Computed values

At the r2SCAN level, monoclinic YAuO$_3$ [P2$_1$/m] shows a 50 K vibrational entropy of 8.0 J/(mol K), a 100 K vibrational entropy of 27.5 J/(mol K), a 200 K vibrational entropy of 69.0 J/(mol K), a 298 K vibrational entropy of 104.0 J/(mol K), a 600 K vibrational entropy of 180.0 J/(mol K) and a 1000 K vibrational entropy of 241.0 J/(mol K).
At the r2SCAN+rVV10 level, defect chalcopyrite CdAl$_2$Te$_4$ shows a 50 K vibrational entropy of 51.8 J/(mol K), a 100 K vibrational entropy of 119.0 J/(mol K), a 200 K vibrational entropy of 214.2 J/(mol K), a 298 K vibrational entropy of 277.9 J/(mol K), a 600 K vibrational entropy of 396.2 J/(mol K) and a 1000 K vibrational entropy of 484.4 J/(mol K).
According to r2SCAN+U, trigonal Cu$_2$AlCrO$_4$ [P$\bar{3}$m1] has a 50 K vibrational entropy of 9.6 J/(mol K), a 100 K vibrational entropy of 34.4 J/(mol K), a 200 K vibrational entropy of 89.6 J/(mol K), a 298 K vibrational entropy of 140.0 J/(mol K), a 600 K vibrational entropy of 256.0 J/(mol K) and a 1000 K vibrational entropy of 352.8 J/(mol K).
According to r2SCAN+rVV10, monoclinic IrAsS$_4$ [C2/m] has a 50 K vibrational entropy of 9.6 J/(mol K), a 100 K vibrational entropy of 35.4 J/(mol K), a 200 K vibrational entropy of 96.6 J/(mol K), a 298 K vibrational entropy of 145.2 J/(mol K), a 600 K vibrational entropy of 243.0 J/(mol K) and a 1000 K vibrational entropy of 317.4 J/(mol K).